First-principles data

- ordered CdS0.75Te0.25 (space group Amm2): r2SCAN V/N 27.7 Å³ per atom
- BeCN2 (space group I-4m2), V_Be, at the chemical potentials of the host's decomposition phases: r2SCAN with HSE06 band edges (remark: further charges may be stable) defect formation energy ΔHD,q (q = -1, EF = EV) 4.78 eV, defect formation energy ΔHD,q (q = -2, EF = EV) 7.00 eV
- Ca2Ni3IrSi4 (space group P-4m2): r2SCAN N(EF) 0.36 per eV per atom
- InGa2N3 (space group Cmc21), temperature: 300, mass of: In, mass: 69.7: Boltzmann equation in r2SCAN+rVV10, with In's mass set to 69.7 wave-like tunneling fraction of the lattice thermal conductivity at room temperature from the Boltzmann transport equation in r2SCAN with the mass of one element altered 0.35 %, Γ_4ph/Γ_total of heat-carrying phonons at room temperature (r2SCAN, BTE, mass of one element changed) 4.6 %, phonon MFP at 50% κL accumulation at room temperature from the r2SCAN BTE with the atomic mass of one element modified 332.3 nm, κL along a at room temperature (BTE, r2SCAN, one element's mass modified) 102.81 W/m·K, κl,b (300 K, BTE, r2SCAN, mass substitution on one element) 110.37 W/m·K, lattice thermal conductivity along the c axis at room temperature (BTE, r2SCAN, one element's mass modified) 105.85 W/m·K
- Sc4NiRh (space group I422): r2SCAN total magnetic moment per atom 0.23 μB per atom
- Sr2SnO(PO4)2 (space group C2/c): r2SCAN + spin-orbit coupling spin-splitting energy ΔE (VB) 0.00 meV, coefficient α of the SOC-induced valence-band spin splitting 0.00 eV Å, CB spin splitting 0.00 meV, linear spin-splitting coefficient of the conduction band 0.00 eV Å
- MnPdGe (space group Pnma): r2SCAN shear modulus 33 GPa, Young's modulus 90 GPa
- Y3Zn4Ga2 (space group C2/m): r2SCAN mean Y Bader volume 16.4 Å³, mean Zn Bader volume 20.7 Å³, mean Ga Bader volume 24.2 Å³
- β-ZnC2O4, Ag_Zn, 1 out of 4: r2SCAN+D3(BJ) substitution energy E_sub 3.56 eV
- NpSO5, isolated sheet, in-plane strain: +3.6%, biaxial: HISS maximum atom-resolved spin moment 0.793 μ_B
- Ti2Ni2GeSb (space group I-42d): r2SCAN u_rms of Sb along c at 298 K 0.065 Å, rms displacement of Sb perpendicular to c at 298 K 0.063 Å
- BaZnS2 (space group Pnma): a fit to the RPA's screening (on r2SCAN's bands) range-separation parameter μ 1.26 Å⁻¹
- NbMoGe (space group Pnma): r2SCAN per-atom electron population of the occupied Nb(4d) states 4.3, Nb 4d-band center vs. EF (occupied states) -2.68 eV, per-atom electron population of the occupied Mo(4d) states 5.3, Mo 4d-band center vs. EF (occupied states) -2.91 eV, per-atom electron population of the occupied Ge(4s) states 1.2, Ge 4s-band center vs. EF (occupied states) -10.08 eV
- CaAg(SeO4)2 (space group C2/m): r2SCAN main component Vzz of the EFG tensor at Ag 15.1 ×10²¹ V/m², asymmetry parameter of the electric field gradient at Ag 0.23, main component Vzz of the EFG tensor at Ca -2.91 ×10²¹ V/m², asymmetry parameter of the electric field gradient at Ca 0.09, magnitude of the Ca quadrupole coupling constant 2.88 MHz, Ca NQR frequency ν_NQR (highest line) 0.616 MHz
- Ce3NbO7 (space group Cmcm): r2SCAN+U shifted to the HSE06 gap long-wavelength limit of the optical refractive index n∞ 2.10, electronic dielectric constant 4.41, index of refraction at 589 nm 2.24, double refraction at long wavelengths 0.028, birefringence Δn at 589 nm 0.075, threshold energy for direct absorption of 1 per micrometer 2.08 eV
- rutile SnO2 (space group P42/mnm), Ta on Sn's site next to a vacancy of Sn: PBE0 (remark: the host may rearrange around Ta_Sn–v_Sn(0); Ta_Sn–v_Sn can rearrange into a lower defect; the host may rearrange around v_Sn(-1); v_Sn can rearrange into a lower defect) pair binding energy (Ta_Sn^{•} + V_Sn′ ⇌ (Ta_Sn–V_Sn)^{×}, energy released on pairing) 2.06 eV
- CaFeB4 (space group Pbam): r2SCAN V/N 9.4 Å³ per atom
- BaPdAgSb2 (space group P4/nmm): r2SCAN+rVV10 plasma frequency ωp 3.74 eV, vF,rms 6.02 ×10⁵ m/s, figure of merit ρ0λ 22.5 ×10⁻¹⁶ Ω m², smallest principal plasma frequency 2.73 eV, highest plasma frequency ωp in any direction 4.16 eV, ρ × λ (best axis) 18.8 ×10⁻¹⁶ Ω m²
- InGa6N4As3 (space group R3m), (0001) biaxial strain, ε = +0.5%: rev-vdW-DF2 density of electronic states g(E) within roughly 0.4 eV on either side of the Fermi level 0.110 states/eV per atom
- ordered Co3Al0.5Ga0.5 (space group P4/mmm), 1:1 superlattice: PBEsol E_f -0.15 eV atom⁻¹
- Hf2Al3 (space group Fdd2): r2SCAN main component Vzz of the EFG tensor at Hf -7.73 ×10²¹ V/m², asymmetry parameter of the electric field gradient at Hf 0.48, magnitude of the Hf quadrupole coupling constant 630 MHz, Hf NQR frequency ν_NQR (highest line) 132 MHz
- Sc5Pd4Pt5ZnSn4 (space group I-4): LDA theoretical density 11.14 g/cm³, signed distance to the hull of all other phases (positive above) 33 meV atom⁻¹, D(EF) 0.50 per eV per atom
- Pd3P–aluminum nitride (000-1) interface: r2SCAN with HSE06 band edges (remark: this method failed its lab check) n-type barrier height 3.27 eV, p-type barrier height 2.34 eV
- Pm-3m ScAl3(111) on Fd-3m MgRh2O4(111): r2SCAN+rVV10 with HSE06 band edges (remark: this method failed a lab check: a barrier's change between two metals on one substrate) n-type barrier height 0.26 eV, p-type barrier height 2.86 eV
- niccolite (NiAs): r2SCAN shear modulus 58 GPa, Young's modulus 154 GPa
- SrAg2O2 (space group I41/amd): BEEF-vdW directionally averaged hole effective mass (harmonic mean) 0.671 m0
- chalcopyrite AgGaSe2 (space group I-42d), at 1.5 GPa: r2SCAN softest optical mode frequency at q = 0 (negative if unstable) 18.31 cm^-1
- Sr3CaS4 (space group Cmmm): HSE06 electronic dielectric constant 4.28, refractive index (RI) 2.07, n_max − n_min 0.001, normal-incidence reflectivity from ε∞ 0.121, electronic dipole polarizability 26.1 Å³ per formula unit
- Sr2Pd6InSb (space group C2/m): r2SCAN DOS at EF with SOC 0.46 per eV per atom
- Mn2CrV3(PO4)6 (space group P1): r2SCAN+U shifted to the HSE06 gap long-wavelength limit of the optical refractive index n∞ 1.88, electronic dielectric constant 3.52, index of refraction at 589 nm 1.79, double refraction at long wavelengths 0.056, birefringence Δn at 589 nm 0.201, threshold energy for direct absorption of 1 per micrometer 1.79 eV
- MgNi6As4(20-21) (space group P-6m2), non-spin-polarized: r2SCAN surface energy per unit area 0.88 J/m²
- ZnTl2Cl2 (space group I4/mmm): PBEsol softest optical mode frequency at q = 0 (negative if unstable) -32.70 cm^-1, one-third of the trace of the high-frequency dielectric tensor 4.937, long-wavelength refractive index n∞ averaged over polarisation directions 2.222